Calculated properties

Formula  Space group  Functional  Result
EuAg5  P6/mmm  r2SCAN meta-GGA  shear modulus 25.2 GPa; Young's modulus 67.8 GPa; Poisson ratio 0.35; density 9.02 g/cm³; hydrostatic bulk modulus 73.1 GPa; universal anisotropy index 0.12
Hf5MnRh4  P4/mmm  r2SCAN meta-GGA  shear modulus 60.3 GPa; Young's modulus 163 GPa; Poisson ratio 0.35; density 13.4 g/cm³; hydrostatic bulk modulus 187 GPa; universal anisotropy index 0.16
ZrFe4Zn  F-43m  r2SCAN meta-GGA  shear modulus 50 GPa
CrSbTe4  C2/m  r²SCAN+rVV10  shear modulus 12.3 GPa; Young's modulus 33.3 GPa; Poisson ratio 0.36; density 6.56 g/cm³; hydrostatic bulk modulus 36.0 GPa; universal anisotropy index 6.2
Mg5Sn3Ge2P10  I-4  r2SCAN meta-GGA  shear modulus 32 GPa; Young's modulus 82 GPa
CsCu(SO4)2  C2/m  r²SCAN+U  shear modulus 24 GPa; Young's modulus 58 GPa
C6H8Cu2I2N2  P-1  r²SCAN+rVV10  shear modulus 6.5 GPa; Young's modulus 17.2 GPa; Poisson ratio 0.32; density 3.27 g/cm³; hydrostatic bulk modulus 14.6 GPa; universal anisotropy index 4.3
Ba5Tc6O18  P-6m2  r2SCAN meta-GGA  shear modulus 73 GPa; Young's modulus 188 GPa
CuGeO3  P21/c  r²SCAN+U  shear modulus 74 GPa; Young's modulus 194 GPa
NaNiB3O7  Cmme  r²SCAN+U  shear modulus 121 GPa; Young's modulus 295 GPa
La2Pd2Al  C2/c  r2SCAN meta-GGA  shear modulus 25.3 GPa; Young's modulus 68.7 GPa; Poisson ratio 0.36; density 7.40 g/cm³; hydrostatic bulk modulus 79.5 GPa; universal anisotropy index 0.15
C18H18N8NiO2  P-1  r²SCAN+rVV10  shear modulus 6.3 GPa; Young's modulus 16.5 GPa; Poisson ratio 0.31; density 1.60 g/cm³; hydrostatic bulk modulus 11.2 GPa; universal anisotropy index 5.0